At the r²SCAN level, NbV₂W (Fm3̄m, #225) shows a Drude plasma frequency of 7.82 eV, a Fermi-surface rms average of v_F of 5.30 ×10⁵ m/s and an electrical resistivity times electron MFP of 4.55 ×10⁻¹⁶ Ω m².
At the r²SCAN level, Mn2IrGa (P4/mmm) shows a Drude plasma frequency of 4.07 eV, a Fermi-surface rms average of v_F of 4.25 ×10⁵ m/s, an electrical resistivity times electron MFP of 13.9 ×10⁻¹⁶ Ω m², an ω_p,min of 3.26 eV, a largest principal plasma frequency of 4.42 eV and a product of resistivity and electron mean free path along the most favourable axis of 12.5 ×10⁻¹⁶ Ω m².
According to r²SCAN, V6IrGe (Pm-3) has a Drude plasma frequency of 2.97 eV, a Fermi-surface rms average of v_F of 2.10 ×10⁵ m/s and an electrical resistivity times electron MFP of 13.1 ×10⁻¹⁶ Ω m².
According to r²SCAN, SrLa₃Al₈ (R3m, #160) has a Drude plasma frequency of 3.30 eV, a Fermi-surface rms average of v_F of 3.80 ×10⁵ m/s, an electrical resistivity times electron MFP of 18.4 ×10⁻¹⁶ Ω m², an ω_p,min of 3.18 eV, a largest principal plasma frequency of 3.36 eV and a product of resistivity and electron mean free path along the most favourable axis of 17.4 ×10⁻¹⁶ Ω m².
At the r²SCAN level, Y₄InC₂Bi (P6̄m2, #187) shows a Drude plasma frequency of 3.96 eV, a Fermi-surface rms average of v_F of 7.18 ×10⁵ m/s, an electrical resistivity times electron MFP of 26.1 ×10⁻¹⁶ Ω m², an ω_p,min of 0.30 eV, a largest principal plasma frequency of 4.84 eV and a product of resistivity and electron mean free path along the most favourable axis of 17.5 ×10⁻¹⁶ Ω m².
At the r²SCAN level, Y₄S₃ (C2/m, #12) shows a Drude plasma frequency of 2.92 eV, a Fermi-surface rms average of v_F of 4.08 ×10⁵ m/s, an electrical resistivity times electron MFP of 24.8 ×10⁻¹⁶ Ω m², an ω_p,min of 2.49 eV, a largest principal plasma frequency of 3.31 eV and a product of resistivity and electron mean free path along the most favourable axis of 20.7 ×10⁻¹⁶ Ω m².
According to r²SCAN, Ca₅Ag₄Au (P4/mmm, #123) has a Drude plasma frequency of 6.05 eV, a Fermi-surface rms average of v_F of 6.74 ×10⁵ m/s, an electrical resistivity times electron MFP of 10.3 ×10⁻¹⁶ Ω m², an ω_p,min of 5.98 eV, a largest principal plasma frequency of 6.19 eV and a product of resistivity and electron mean free path along the most favourable axis of 10.3 ×10⁻¹⁶ Ω m².
According to r²SCAN, Ba₃Ni(CN)₃ (P6₃/m, #176) has a Drude plasma frequency of 1.43 eV, a Fermi-surface rms average of v_F of 2.89 ×10⁵ m/s, an electrical resistivity times electron MFP of 71.4 ×10⁻¹⁶ Ω m², an ω_p,min of 0.86 eV, a largest principal plasma frequency of 2.17 eV and a product of resistivity and electron mean free path along the most favourable axis of 32.3 ×10⁻¹⁶ Ω m².
At the r²SCAN level, Ti₂Pd₆Cu (Fmmm, #69) shows a Drude plasma frequency of 3.06 eV, a Fermi-surface rms average of v_F of 3.16 ×10⁵ m/s, an electrical resistivity times electron MFP of 19.2 ×10⁻¹⁶ Ω m², an ω_p,min of 2.49 eV, a largest principal plasma frequency of 3.59 eV and a product of resistivity and electron mean free path along the most favourable axis of 15.8 ×10⁻¹⁶ Ω m².
According to r²SCAN, Ba₂Ca₃Au₄ (P2₁/c, #14) has a Drude plasma frequency of 2.23 eV, a Fermi-surface rms average of v_F of 3.16 ×10⁵ m/s, an electrical resistivity times electron MFP of 33.5 ×10⁻¹⁶ Ω m², an ω_p,min of 2.08 eV, a largest principal plasma frequency of 2.43 eV and a product of resistivity and electron mean free path along the most favourable axis of 28.2 ×10⁻¹⁶ Ω m².
At the r²SCAN level, La3Cu4P4O2 (I4/mmm) shows a Drude plasma frequency of 2.69 eV, a Fermi-surface rms average of v_F of 4.10 ×10⁵ m/s, an electrical resistivity times electron MFP of 33.5 ×10⁻¹⁶ Ω m², an ω_p,min of 0.97 eV, a largest principal plasma frequency of 3.22 eV and a product of resistivity and electron mean free path along the most favourable axis of 24.4 ×10⁻¹⁶ Ω m².
At the r²SCAN level, Ba₂Ga₂Ge (C2/m, #12) shows a Drude plasma frequency of 2.33 eV, a Fermi-surface rms average of v_F of 3.91 ×10⁵ m/s, an electrical resistivity times electron MFP of 37.6 ×10⁻¹⁶ Ω m², an ω_p,min of 1.48 eV, a largest principal plasma frequency of 3.41 eV and a product of resistivity and electron mean free path along the most favourable axis of 18.9 ×10⁻¹⁶ Ω m².
At the r²SCAN level, TiPd₆Cu₂ (C2/m, #12) shows a Drude plasma frequency of 3.51 eV, a Fermi-surface rms average of v_F of 4.28 ×10⁵ m/s, an electrical resistivity times electron MFP of 18.4 ×10⁻¹⁶ Ω m², an ω_p,min of 3.07 eV, a largest principal plasma frequency of 4.21 eV and a product of resistivity and electron mean free path along the most favourable axis of 14.0 ×10⁻¹⁶ Ω m².
At the r²SCAN level, Sc₆Ge₂BiSe₃ (C2/m, #12) shows a Drude plasma frequency of 2.92 eV, a Fermi-surface rms average of v_F of 5.59 ×10⁵ m/s, an electrical resistivity times electron MFP of 33.2 ×10⁻¹⁶ Ω m², an ω_p,min of 2.59 eV, a largest principal plasma frequency of 3.25 eV and a product of resistivity and electron mean free path along the most favourable axis of 27.6 ×10⁻¹⁶ Ω m².
At the r²SCAN level, EuC₂ (C2/c, #15) shows a Drude plasma frequency of 1.04 eV, a Fermi-surface rms average of v_F of 1.07 ×10⁵ m/s, an electrical resistivity times electron MFP of 70.0 ×10⁻¹⁶ Ω m², an ω_p,min of 0.53 eV, a largest principal plasma frequency of 1.37 eV and a product of resistivity and electron mean free path along the most favourable axis of 43.7 ×10⁻¹⁶ Ω m².
According to r²SCAN, Ca₃Ni₂In₃ (C2/m, #12) has a Drude plasma frequency of 4.26 eV, a Fermi-surface rms average of v_F of 6.13 ×10⁵ m/s, an electrical resistivity times electron MFP of 17.3 ×10⁻¹⁶ Ω m², an ω_p,min of 3.35 eV, a largest principal plasma frequency of 4.83 eV and a product of resistivity and electron mean free path along the most favourable axis of 13.2 ×10⁻¹⁶ Ω m².
At the r²SCAN level, Y₂Au₂Pb (P4₂/mnm, #136) shows a Drude plasma frequency of 3.00 eV, a Fermi-surface rms average of v_F of 5.28 ×10⁵ m/s, an electrical resistivity times electron MFP of 31.8 ×10⁻¹⁶ Ω m², an ω_p,min of 2.69 eV, a largest principal plasma frequency of 3.55 eV and a product of resistivity and electron mean free path along the most favourable axis of 21.3 ×10⁻¹⁶ Ω m².
At the r²SCAN level, MgZnAl₄ (Cmc2₁, #36) shows a Drude plasma frequency of 9.06 eV, a Fermi-surface rms average of v_F of 11.8 ×10⁵ m/s, an electrical resistivity times electron MFP of 7.53 ×10⁻¹⁶ Ω m², an ω_p,min of 8.50 eV, a largest principal plasma frequency of 9.46 eV and a product of resistivity and electron mean free path along the most favourable axis of 6.83 ×10⁻¹⁶ Ω m².
At the r²SCAN level, La₄Ge₂As (I4̄2d, #122) shows a Drude plasma frequency of 1.61 eV, a Fermi-surface rms average of v_F of 1.79 ×10⁵ m/s, an electrical resistivity times electron MFP of 38.6 ×10⁻¹⁶ Ω m², an ω_p,min of 1.53 eV, a largest principal plasma frequency of 1.65 eV and a product of resistivity and electron mean free path along the most favourable axis of 37.6 ×10⁻¹⁶ Ω m².
According to r²SCAN, Co₂Ni (Pnma, #62) has a Drude plasma frequency of 6.46 eV, a Fermi-surface rms average of v_F of 4.53 ×10⁵ m/s, an electrical resistivity times electron MFP of 7.64 ×10⁻¹⁶ Ω m², an ω_p,min of 6.35 eV, a largest principal plasma frequency of 6.64 eV and a product of resistivity and electron mean free path along the most favourable axis of 6.91 ×10⁻¹⁶ Ω m².
According to r²SCAN, Mg₂Fe₃Ge (P6₃/mmc, #194) has a Drude plasma frequency of 1.39 eV, a Fermi-surface rms average of v_F of 1.47 ×10⁵ m/s, an electrical resistivity times electron MFP of 40.6 ×10⁻¹⁶ Ω m², an ω_p,min of 1.23 eV, a largest principal plasma frequency of 1.46 eV and a product of resistivity and electron mean free path along the most favourable axis of 36.1 ×10⁻¹⁶ Ω m².
At the r²SCAN level, La₃Ni₄ (Cmcm, #63) shows a Drude plasma frequency of 2.39 eV, a Fermi-surface rms average of v_F of 2.53 ×10⁵ m/s, an electrical resistivity times electron MFP of 23.6 ×10⁻¹⁶ Ω m², an ω_p,min of 1.94 eV, a largest principal plasma frequency of 2.65 eV and a product of resistivity and electron mean free path along the most favourable axis of 20.3 ×10⁻¹⁶ Ω m².
At the r²SCAN level, Sc₃Co₂In (P4/mmm, #123) shows a Drude plasma frequency of 3.86 eV, a Fermi-surface rms average of v_F of 5.55 ×10⁵ m/s, an electrical resistivity times electron MFP of 19.7 ×10⁻¹⁶ Ω m², an ω_p,min of 2.86 eV, a largest principal plasma frequency of 4.27 eV and a product of resistivity and electron mean free path along the most favourable axis of 15.6 ×10⁻¹⁶ Ω m².
According to r2SCAN+rVV10, Ba₂In₂As₂P (C2/m, #12) has a Drude plasma frequency of 2.05 eV, a Fermi-surface rms average of v_F of 3.82 ×10⁵ m/s, an electrical resistivity times electron MFP of 48.4 ×10⁻¹⁶ Ω m², an ω_p,min of 1.30 eV, a largest principal plasma frequency of 2.65 eV and a product of resistivity and electron mean free path along the most favourable axis of 31.8 ×10⁻¹⁶ Ω m².